Computed values

Within r2SCAN+rVV10, Ba2Bi2Te2S3 (space group P-4m2) is found to have a volume of the conventional unit cell (9 atoms) of 298.1 Å³ and a volume per atom of 33.12 Å³. Within r2SCAN+U+rVV10, VBr2 (space group R-3m) is found to have a volume of the conventional unit cell (hexagonal axes) of 231.1 Å³ and a number of formula units Z of 3. Within RPBE, EuCdGeS4 (space group Ama2) is found to have a volume of the conventional unit cell of 730.2 Å³ and a number of atoms in the cell of 28. Within N12, VGeBi (space group I4mm) is found to have a volume of the conventional unit cell (6 atoms) of 112.0 Å³. Within r2SCAN, LaAlTeO6 (space group P312) is found to have a volume of the conventional unit cell (Z = 1) of 116.6 Å³. Ni4Al3Si5 (space group P-43m) was studied in r2SCAN, where its volume of the conventional unit cell equals 161.6 Å³, its number of formula units Z equals 1 and its volume per atom equals 13.47 Å³. Within r2SCAN, Pd4SeS7 (space group R3) is found to have a volume of the conventional unit cell (hexagonal axes) of 638.1 Å³ and a number of formula units Z of 3. YB5O9 (space group P21/c) was studied in r2SCAN, where its volume of the conventional unit cell equals 554.4 Å³ and its number of atoms in the cell equals 60. NiPt3 (space group Pmm2) was studied in r2SCAN, where its volume of the conventional unit cell equals 58.08 Å³, its number of formula units Z equals 1 and its volume per atom equals 14.52 Å³. Within PBE, Ge3Si (space group R3m) is found to have a volume of the conventional unit cell (hexagonal axes) of 274.0 Å³, a number of formula units Z of 3 and a volume per atom of 22.83 Å³. Ti3Co4 (space group I4/mmm) was studied in BEEF-vdW, where its volume of the conventional unit cell (14 atoms) equals 185.5 Å³ and its volume per atom equals 13.25 Å³. Within MACE-MPA-0 (machine-learned potential), AlIn3Sb4 (space group P-43m) is found to have a volume of the conventional unit cell of 275.2 Å³, a number of formula units Z of 1 and a volume per atom of 34.40 Å³. Mg2LaSbO6 (space group R3) was studied in HSE06, where its volume of the conventional unit cell (hexagonal axes, Z = 3) equals 364.4 Å³. Ti2In (space group P63/mmc) was studied in r2SCAN, where its volume of the conventional unit cell (6 atoms) equals 110.3 Å³ and its volume per atom equals 18.39 Å³. rutile SnO2 was studied in r2SCAN+D3(BJ)-ATM, where its volume of the conventional unit cell equals 72.15 Å³ and its number of atoms in the cell equals 6. SrCN2 (space group Pnma) was studied in r2SCAN+rVV10, where its volume of the conventional unit cell equals 533.4 Å³, its number of atoms in the cell equals 32 and its volume per atom equals 16.67 Å³.